{"formula": "GaCoFeTi", "sg": "F-43m, #216", "xc": "PBEsol", "lowest zone-center optical phonon frequency (negative if imaginary) [cm^-1]": 246.6, "mean coefficient of linear thermal expansion at room temperature [×10⁻⁶ K⁻¹]": 8.451, "average Grüneisen parameter at room temperature": 1.714, "Cp(300 K) [J/(mol K)]": 91.48, "absolute entropy at 298.15 K [J/(mol K)]": 98.52}
{"formula": "Cu9Al4 with 3/16 substitution of Al atoms by Bi", "xc": "r2SCAN", "remark": "it fails the test of stability", "reaction volume change ΔV/V0 (elements → compound) [%]": -5.92, "enthalpy of formation [eV/atom]": -0.1074, "ΔE vs. competing phases [eV/atom]": 0.0899}
{"formula": "CuPd5Sc6", "sg": "Immm, #71", "xc": "r2SCAN", "energy above hull (E_hull) [meV/atom]": 1, "cohesive energy [eV/atom]": 4.85, "density of states at the Fermi level [per eV per atom]": 0.66, "unenhanced Sommerfeld coefficient γ [mJ/(mol K²)]": 18.7, "mass density [g/cm3]": 6.75}
{"formula": "Al2Ru", "sg": "I4/mmm, #139", "xc": "PBEsol", "absolute entropy at 298.15 K [J/(mol K)]": 65.67}
{"formula": "RuCa2H6", "sg": "Fm-3m, #225", "xc": "r2SCAN", "entropy of lattice vibrations at 50 K [J/(mol K)]": 6.3, "entropy of lattice vibrations at 100 K [J/(mol K)]": 27.0, "entropy of lattice vibrations at 200 K [J/(mol K)]": 71.1, "entropy of lattice vibrations at 298 K [J/(mol K)]": 108.0, "entropy of lattice vibrations at 600 K [J/(mol K)]": 203.4, "entropy of lattice vibrations at 1000 K [J/(mol K)]": 296.1}
{"formula": "CaY2As2", "sg": "P4/mbm", "xc": "r2SCAN", "energy above hull (E_hull) [meV/atom]": 113, "cohesive energy [eV/atom]": 4.55, "density of states at the Fermi level [per eV per atom]": 0.17, "unenhanced Sommerfeld coefficient γ [mJ/(mol K²)]": 2.00, "mass density [g/cm3]": 4.98}
{"formula": "Ga2MgGeN4", "sg": "I-42m, #121", "xc": "r2SCAN", "lowest zone-center optical phonon frequency (negative if imaginary) [cm^-1]": 210.9, "mean coefficient of linear thermal expansion at room temperature [×10⁻⁶ K⁻¹]": 3.802, "average Grüneisen parameter at room temperature": 0.806, "Cp(300 K) [J/(mol K)]": 138.24, "absolute entropy at 298.15 K [J/(mol K)]": 120.32}
{"formula": "Ga4Ti2Dy", "sg": "I4/mmm, #139", "xc": "r2SCAN", "energy above hull (E_hull) [meV/atom]": 20, "density of states at the Fermi level [per eV per atom]": 0.51, "unenhanced Sommerfeld coefficient γ [mJ/(mol K²)]": 8.40, "mass density [g/cm3]": 7.24, "net magnetisation without the 4f contribution [μB per formula unit]": 0.00}
{"formula": "ZnNi4Co", "sg": "P4/mmm, #123", "xc": "r2SCAN", "energy above hull (E_hull) [meV/atom]": 38, "cohesive energy [eV/atom]": 4.19, "density of states at the Fermi level [per eV per atom]": 0.77, "unenhanced Sommerfeld coefficient γ [mJ/(mol K²)]": 10.86, "mass density [g/cm3]": 9.14}
{"formula": "Al3Co2Fe2Si", "sg": "P4mm, #99", "case": "(2,2) superlattice", "xc": "PBEsol+DMFT", "γel [mJ/(mol K²)]": 16.496}
{"formula": "FeK3O2", "sg": "P4_12_12, #92", "xc": "r2SCAN", "heat capacity Cv at 50 K [J/(mol K)]": 53.4, "heat capacity Cv at 100 K [J/(mol K)]": 98.4, "heat capacity Cv at 200 K [J/(mol K)]": 125.4, "heat capacity Cv at 298 K [J/(mol K)]": 135.0, "heat capacity Cv at 600 K [J/(mol K)]": 145.2, "heat capacity Cv at 1000 K [J/(mol K)]": 147.6}
{"formula": "MoTaCN", "sg": "Imm2, #44", "xc": "PBEsol+DMFT", "γel [mJ/(mol K²)]": 0.324}
{"formula": "CoCu2O4", "sg": "Fd-3m, #227", "xc": "r2SCAN+U", "density of states at the Fermi level [per eV per atom]": 0.06, "unenhanced Sommerfeld coefficient γ [mJ/(mol K²)]": 1.05, "mass density [g/cm3]": 5.91}
{"formula": "Ta3Lu2N4", "sg": "I4/mmm, #139", "xc": "r2SCAN, harmonic, at constant volume", "lattice specific heat at 298 K in the harmonic approximation (r2SCAN) [J/(mol K)]": 181.8}
{"formula": "Pd2Zn3Si", "sg": "Fd-3m", "xc": "r2SCAN", "energy above hull (E_hull) [meV/atom]": 61, "cohesive energy [eV/atom]": 3.24, "density of states at the Fermi level [per eV per atom]": 0.28, "unenhanced Sommerfeld coefficient γ [mJ/(mol K²)]": 3.90, "mass density [g/cm3]": 8.27}
{"formula": "VAgCaO4", "sg": "Pnma, #62", "xc": "r2SCAN+U, harmonic", "ω_upper/ω_lower of the lowest-lying phonon gap (r2SCAN+U, 1 if none)": 1.69, "phonon zero-point energy EZP from r2SCAN with a Hubbard U correction [meV/atom]": 61.8, "vibrational contribution to the entropy at T = 298 K from r2SCAN with a Hubbard U correction [J/(mol K)]": 173.6}